First-principles data

When the point defect Biᵢ in BiSe₃Y in No. 11 (in the growth environment that most promotes this defect) is calculated with r2SCAN+rVV10 with HSE06 band edges, the formation energy at the VBM for charge state +3 is -2.29 eV and the formation energy at the VBM for charge state +1 is 0.33 eV. We ran r2SCAN+rVV10 with HSE06 band edges on the point defect S_Se in K₂S₂SeTh in No. 12 (in the growth environment that most promotes this defect) and found that its formation energy at the VBM for charge state 0 is -0.04 eV.